DFT results

- ordered In0.5Al0.5As (R3m): r²SCAN + spin-orbit coupling undoped conductivity σ divided by scattering time τ at 600 K 0.00013 ×10¹⁸ per Ω m s, undoped conductivity σ divided by scattering time τ at 900 K 0.0069 ×10¹⁸ per Ω m s
- GdCd2 (P6/mmm), (10-10) surface, ending in Cd over Gd: r²SCAN work function 4.2 eV
- PbCrO4 (P21/c): r²SCAN+rVV10 c33 87.6 GPa, c44 28.1 GPa, c66 18.3 GPa
- F as an interstitial at the interface of GeO2 on Ge(111), 1.79×10¹⁴ per cm²: r²SCAN (remark: another sort of site lies lower; a nearly equal site gives another shift; an idealized interface; this method failed its lab check) energy of segregation from the germanium interior to the interface -0.86 eV
- Tc3H (R-3c): r²SCAN bulk elastic modulus 318 GPa
- antiperovskite Mn4N (Pm-3m): r²SCAN+DMFT at 600 K with a fixed double counting resistivity change with the assumed scattering rate scaled by 0.1 0.00 %, DMFT power factor in the paramagnetic state at 600 K 0.0 μW/(cm K²), electronic thermal conductivity κe in the paramagnetic state at 600 K from DMFT 6.7 W m-1 K-1
- CsUTiSe5 (Pmma): r²SCAN+rVV10 modulus of the titanium nuclear quadrupole coupling e²Qq/h 19.5 MHz, highest NQR transition frequency for Ti 4.18 MHz
- TiV3Al2 (P4/nmm): r²SCAN ρλ figure of merit along the worst transport axis 360 ×10⁻¹⁶ Ω m²
- IrIn2O6 (Pnnm): HSE06 (remark: doubtful: the run may have ended in a false, metastable or unconverged electronic or spin state) DOS within ~0.4 eV of EF 0.197 states/eV per atom
- SrCu3InTe4 (Ama2): SevenNet-l3i5 (machine-learned potential) heat of formation -0.5 eV/atom
- Pd4Ag2Au (C2): AM05 DOS within ~0.4 eV of EF 1.003 states/eV per atom
- K impurity in Al at T = 550 K: r²SCAN grain-boundary segregation free energy ΔG_seg -1.79 eV, ΔE_seg (deepest site) -2.53 eV, volume change per dissolved impurity atom 22.2 Å3
- NiCo3O8 (C2/m): r²SCAN+U shifted to the HSE06 gap calculated absorption edge offset above Eg 0.15 eV, direct optical absorption onset E_onset at 10 μm⁻¹ 2.90 eV, optical absorption coefficient for vertical transitions at a wavelength of 589 nm 0.00 per μm, maximum theoretical PV efficiency for a 0.5-micrometer-thick absorber (direct absorption only) 9.4 %
- KBaHgAs (F-43m): r²SCAN+rVV10 shifted to the HSE06 gap optical absorption coefficient for vertical transitions at a wavelength of 589 nm 45 per μm, maximum theoretical PV efficiency for a 0.5-micrometer-thick absorber (direct absorption only) 20.2 %
- LaNi4B(10-11) (P6/mmm), outermost layer a half-occupied layer of La, subsurface Ni: r²SCAN mean of the two principal surface stresses (tension positive) 2.1 N/m
- Mg4CdS3Se2 (R3m): r²SCAN heat of formation -1.4 eV/atom